compound & space group & theory & result \\
\hline
Zn$_3$Cs$_2$N$_2$S & No. 2 & r2SCAN & unit cell volume 402.7 Å³; number of atoms in the cell 16; volume per atom 25.17 Å³ \\
ordered Mg$_{0.75}$Zn$_{0.25}$O & No. 187 & rigid-ion Morse (force field) & unit cell volume (8 atoms) 89.25 Å³ \\
HfTa$_3$C$_4$ & No. 47 & PET-MAD-S 1.6 (machine-learned potential) & unit cell volume 91.09 Å³; number of atoms in the cell 8 \\
MoTiN$_2$ & No. 187 & LDA & unit cell volume 37.42 Å³; number of atoms in the cell 4 \\
Mo$_{12}$AlLu$_6$GdO$_{48}$ & No. 1 & r2SCAN & unit cell volume 1306 Å³; number of formula units Z 1; volume per atom 19.20 Å³ \\
W$_2$BiEuO$_9$ & No. 62 & HSE06+D3 & unit cell volume 714.0 Å³; number of formula units Z 4 \\
AlGaAsSb & No. 10 & PBEsol & unit cell volume 211.2 Å³; number of formula units Z 2 \\
Ba8Mn8O21 & Pm & r2SCAN & unit cell volume 519.5 Å³; number of formula units Z 1 \\
CuFe & No. 123 & OFR2 & unit cell volume 22.92 Å³; number of atoms in the cell 2 \\
Ta & No. 229 & PBEsol & unit cell volume 35.38 Å³; number of atoms in the cell 2 \\
ZrHf$_2$Sb & No. 63 & r2SCAN & unit cell volume (Z = 4) 360.5 Å³; volume per atom 22.53 Å³ \\
defect chalcopyrite Ga$_2$ZnS$_4$ & - & PET-MAD-S 1.6 (machine-learned potential) & unit cell volume 293.4 Å³; number of formula units Z 2 \\